Simulation summary

r²SCAN gives Ru4Ga3Sn (P4/mmm) a Ru 4d electron count per atom (filled states) of 7.5, a normalized first moment of the occupied Ru 4d projected density of states about EF of -2.03 eV, a Ga 4s electron count per atom (filled states) of 1.0, a normalized first moment of the occupied Ga 4s projected density of states about EF of -7.42 eV, a Ga 4p electron count per atom (filled states) of 2.0 and a normalized first moment of the occupied Ga 4p projected density of states about EF of -3.96 eV.
r²SCAN gives LaY6Ni3 (Cmc2_1) a La 5d electron count per atom (filled states) of 2.6, a normalized first moment of the occupied La 5d projected density of states about EF of -1.61 eV, a La 4f electron count per atom (filled states) of 0.2, a normalized first moment of the occupied La 4f projected density of states about EF of -1.45 eV, an Y 4d electron count per atom (filled states) of 2.1 and a normalized first moment of the occupied Y 4d projected density of states about EF of -1.52 eV.
r2SCAN+U predicts that K4Cu4OCl10 (C2/c) has a K 3p electron count per atom (filled states) of 6.0, a VBM-referenced center of mass of the occupied K 3p partial DOS of -11.89 eV, a Cu 3d electron count per atom (filled states) of 9.3, a VBM-referenced center of mass of the occupied Cu 3d partial DOS of -3.35 eV, an O 2p electron count per atom (filled states) of 5.1 and a VBM-referenced center of mass of the occupied O 2p partial DOS of -3.33 eV.
r2SCAN+rVV10 gives Ce(H2PO2)3·H2O (P-1) a Ce 5d electron count per atom (filled states) of 1.0, a VBM-referenced center of mass of the occupied Ce 5d partial DOS of -6.60 eV, a Ce 4f electron count per atom (filled states) of 1.2, a VBM-referenced center of mass of the occupied Ce 4f partial DOS of -0.33 eV, a H 1s electron count per atom (filled states) of 0.8 and a VBM-referenced center of mass of the occupied H 1s partial DOS of -6.90 eV.